{"compound": "HfCo3", "space_group": "Pm-3m", "method": "LDA", "remark": "doubtful", "unit-cell volume [Å³]": 46.77, "number of atoms in the cell": 4}